Simulation summary

Task: estimate the r2SCAN+rVV10 result for Ba2MnScTe5 in Cmc21.
Answer: elastic constant (C11) 65.5 GPa, elastic constant (C12) 21.5 GPa, elastic constant (C13) 30.1 GPa, elastic constant (C22) 38.1 GPa, elastic constant (C23) 25.0 GPa and elastic constant (C33) 45.4 GPa

Task: estimate the r2SCAN meta-GGA result for BaCuZn3 in Cmcm.
Answer: mean Bader basin volume (Ba) 25.7 Å³, mean Bader basin volume (Cu) 16.3 Å³ and mean Bader basin volume (Zn) 18.9 Å³

Task: estimate the HSE06 hybrid DFT result for LaRh2SnSb in P4/nmm.
Answer: sizes of the largest moments within atomic spheres (Rh) 0.47 μB

Q: What does SCAN+rVV10 give for ZrSnSe2Te2 in P3m1?
A: The density of states within about 0.2 eV of the Fermi level is 0.182 states/eV per atom.